At the MACE-MPA-0 (a learned potential that was trained on PBE), at its own relaxed structure and not DFT's level, hexagonal ReB2 shows a cell volume of 55.56 Å³ and a number of atoms in the cell of 6.
At the DFT-r2SCAN level, Ba2InO3F (space group P4/nmm) shows a cell volume V of 243.0 Å³ and a number of formula units Z of 2.
At the BLYP level, IrYF6 (space group R-3) shows a cell volume V (hexagonal axes, 24 atoms) of 441.0 Å³.
At the DFT-PBEsol level, LuCoH6 (space group R-3m) shows a unit cell volume (hexagonal axes, Z = 3) of 161.4 Å³.
According to DFT-r2SCAN, TmMg3TlPb3 (space group R-3m) has a unit cell volume (hexagonal axes) of 627.6 Å³ and a number of atoms in the cell of 24.
According to DFT-r2SCAN, NaCd3O4 (space group Pm-3m) has a unit-cell volume of 100.0 Å³ and a number of atoms in the cell of 8.
At the r2SCAN+U level, BaPr2NiO5 (space group Immm) shows a unit cell volume (Z = 2) of 273.1 Å³.
At the DFT-r2SCAN level, SrY2S4 (space group C2/m) shows a volume of the conventional unit cell of 386.8 Å³ and a number of formula units Z of 2.
At the MEAM (force field) level, Cu (space group Im-3m) shows a volume of the conventional unit cell of 23.17 Å³ and a number of atoms in the cell of 2.
According to PET-OMAD-S (machine-learned potential), ordered MoP1.5As0.5 (space group Cm) has a unit cell volume (12 atoms) of 179.1 Å³.
At the r2SCAN+D4 level, 2H-MoSe2 (space group P63/mmc) shows a unit cell volume (Z = 2) of 126.3 Å³ and a volume per atom of 21.05 Å³.
At the rMS-RPBEl level, BaNi2P4 (space group Immm) shows a volume of the conventional unit cell (Z = 2) of 247.2 Å³.
According to DFT-r2SCAN, Y3RuCu2 (space group P-3m1) has a cell volume (6 atoms) of 121.9 Å³.
According to r2SCAN+rVV10, (NO)(PF6) (space group P21) has a cell volume V of 206.3 Å³, a number of formula units Z of 2 and a volume per atom of 11.46 Å³.
According to r2SCAN+rVV10, Ba2GaBi2P2 (space group Cccm) has a cell volume V (Z = 4) of 864.6 Å³.
At the PET-OMat-S (machine-learned potential) level, MgHgZn2S4 (space group P3m1) shows a unit cell volume of 180.1 Å³ and a number of formula units Z of 1.